First-principles data

## CoTiCl6 (R-3)
r²SCAN results
remark: doubtful: two programs disagree under PBEsol
Im(ñ) at 589 nm: 0.632